formula; symmetry; system; method; remark; result
Si42.86N57.14 glass; -; chlorine in an interstitial position (Cl_i); HSE06 hybrid DFT; "this method failed its lab check in oxides; a learned potential made the glass"; "std. dev. of the +1/0 charge transition level (above VBM, over sites) 0.88 eV; std. dev. of the 0/-1 charge transition level (above VBM, over sites) 0.33 eV; std. dev. of the +1/-1 charge transition level (above VBM, over sites) 0.53 eV"
Ra2PaF11; Ibam; -; r2SCAN meta-GGA; -; "distance to the convex hull 1 meV atom⁻¹; cohesive energy (E_coh) 4.84 eV atom⁻¹; mass per unit volume 5.25 g/cm3; spin-orbit-corrected formation energy per atom -3.493 eV atom⁻¹"
cubic perovskite SrTaO3; Pm-3m; +3% biaxial strain in the (110) plane; HSE06 hybrid DFT; -; "near-Fermi-level density of states (DOS, window half-width ≈ 0.2 eV) 0.197 states/eV per atom; E_strain 22.75 meV atom⁻¹; avg. in-plane stress (+ = tension) 8.941 GPa"
YMgAlSe4; Imma; N on Se's site, site 8h at 0 0.01 0.75, in the growth that favours it most; r²SCAN+rVV10 with HSE06 band edges; further charges may be stable; "E_form at the VBM (q = 0) 3.04 eV; E_form at the VBM (q = -1) 3.45 eV"